First-principles data

r2SCAN+rVV10 gives FeNbSe3 in P21/m a cell volume (10 atoms) of 219.6 Å³. r2SCAN predicts that Ir₂Al₂Ge in P3̄m1, #164 has a cell volume of 77.90 Å³ and a number of atoms in the cell of 5. PBE gives Ti₂GaAl in Cmmm, #65 a cell volume of 128.1 Å³ and a number of formula units Z of 2. PBEsol predicts that ZnCd₃SSe₂Te in Cm, #8 has a cell volume of 431.9 Å³ and a number of formula units Z of 2. PBEsol predicts that Cd₂SSe in P4̄m2, #115 has a cell volume of 210.8 Å³ and a number of formula units Z of 2. rigid-ion Morse (force field) gives SrCoGe₂O₆ in C2/c, #15 a cell volume (40 atoms) of 523.8 Å³ and a volume per atom of 13.10 Å³. PET-MAD-S 1.6 (machine-learned potential) gives PoGa₂Se₄ in I4/m, #87 a cell volume of 382.7 Å³, a number of atoms in the cell of 14 and a volume per atom of 27.34 Å³. vdW-DF2 predicts that As₂Te₃ in C2/m, #12 has a cell volume of 335.3 Å³, a number of formula units Z of 2 and a volume per atom of 33.53 Å³. HSE06 predicts that Pd2Te in P63/mmc has a cell volume of 115.6 Å³ and a number of formula units Z of 2. r2SCAN gives ScNi₄Ga in F4̄3m, #216 a cell volume (Z = 4) of 300.5 Å³. PBEsol predicts that Co₅PdPt₂ in R3m, #160 has a cell volume (hexagonal axes) of 298.1 Å³ and a number of atoms in the cell of 24. r2SCAN predicts that ordered GaAs₀.₇₅P₀.₂₅ in P4̄3m, #215 has a cell volume (8 atoms) of 176.8 Å³ and a volume per atom of 22.10 Å³.